Simulation summary

Within HSE06 + spin-orbit coupling, electrons in the conduction band of KBO2 (space group #167) is found to have a S (300 K, doping 1e+18 cm⁻³) of -424 μV K⁻¹, a S (300 K, doping 1e+19 cm⁻³) of -231 μV K⁻¹ and a S (300 K, doping 1e+20 cm⁻³) of -79 μV K⁻¹. Within r2SCAN + spin-orbit coupling, electrons in Y2ScIn3Te6 (space group C2/m) (remark: The undoped crystal's own electrons and holes change the coefficient by 10 μV/K or more up to 10²⁰ per cm³ at 300 K, up to 10²¹ at 600 K and up to 10²¹ at 900 K, and the second set's often at heavier doping and lower temperature too. Those values hang on the overlap, and on giving electrons and holes the same relaxation time. r2SCAN can close a real gap. HSE06 gives these bands no gap) is found to have a S (300 K, doping 1e+18 cm⁻³) of -33 μV K⁻¹, a S (300 K, doping 1e+19 cm⁻³) of -42 μV K⁻¹, a S (300 K, doping 1e+20 cm⁻³) of -91 μV K⁻¹ and a S (300 K, doping 1e+21 cm⁻³) of -51 μV K⁻¹.